{"compound": "F2 O6 P2 S1", "space_group": "No. 147", "method": "HSE06+D3", "unit cell volume (Z = 1) [Å³]": 135.9}
{"compound": "Ni1 Te2 Y3 Zr3", "space_group": "No. 189", "method": "r²SCAN", "unit cell volume (Z = 1) [Å³]": 217.4}
{"compound": "Li2BeSi", "space_group": "Imm2", "method": "optB88-vdW", "unit cell volume [Å³]": 95.11, "number of formula units Z": 2, "volume per atom [Å³]": 11.89}
{"compound": "Al1 B2 Ga2 N5", "space_group": "No. 160", "method": "rVV10", "unit cell volume (hexagonal axes) [Å³]": 280.6, "number of atoms in the cell": 30, "volume per atom [Å³]": 9.353}
{"compound": "ordered W0.6Mo0.4", "space_group": "No. 139", "method": "r²SCAN", "unit cell volume [Å³]": 157.9, "number of atoms in the cell": 10}
{"compound": "B4 Cr1 Fe1", "space_group": "No. 187", "method": "PET-OMat-S (machine-learned potential)", "unit cell volume [Å³]": 47.13, "number of formula units Z": 1, "volume per atom [Å³]": 7.856}
{"compound": "N1 Nb1 O2 Sr1", "space_group": "No. 140", "method": "MS2", "unit cell volume (Z = 4) [Å³]": 264.9, "volume per atom [Å³]": 13.24}
{"compound": "Au1 Ni1 Sb4", "space_group": "No. 123", "method": "r²SCAN", "unit cell volume [Å³]": 144.6, "number of atoms in the cell": 6}
{"compound": "Ca1 Ga2 O6 Sn1", "space_group": "No. 148", "method": "r²SCAN", "unit cell volume (hexagonal axes, Z = 3) [Å³]": 387.9}
{"compound": "MgNbPd6", "space_group": "Fm-3m", "method": "r²SCAN", "unit cell volume (32 atoms) [Å³]": 484.5, "volume per atom [Å³]": 15.14}
{"compound": "NaCl-type baria", "method": "r2SCAN+rVV10", "unit cell volume [Å³]": 168.0, "number of formula units Z": 4}
{"compound": "Au1 Ir1 Ti4", "space_group": "No. 123", "method": "r²SCAN", "unit cell volume [Å³]": 97.29, "number of formula units Z": 1}